[r2SCAN, with a core hole] CrAl3 (space group Pm-3m), element: Al: mean Al 2p3/2 core-level binding energy from core-hole calculations = 72.58 eV, largest Al 2p3/2 core-level shift between any two sites = 0.00 eV